DFT results

According to r2SCAN+rVV10, CsScHf3N5 [R3m, no. 160] (spin-restricted) has a mass density of 9.58 g/cm³, a cohesive energy per atom of 6.69 eV atom⁻¹ and a N(E_F) of 0.136 per eV per atom.
According to r²SCAN, Hg3ZnSe4 [I-42m] has a mass density of 7.39 g/cm³, a decomposition energy (negative if stable) of 12 meV per atom, a cohesive energy per atom of 2.01 eV atom⁻¹ and a N(E_F) of 0.00 per eV per atom.
At the r²SCAN level, rhombohedral Lu6MoO12 shows a mass density of 9.11 g/cm³, a decomposition energy (negative if stable) of 1 meV per atom and a cohesive energy per atom of 6.94 eV atom⁻¹.
According to r2SCAN+rVV10, Cs2CuVS4 [Fddd] has a mass density of 3.69 g/cm³, a decomposition energy (negative if stable) of -23 meV per atom and a cohesive energy per atom of 4.10 eV atom⁻¹.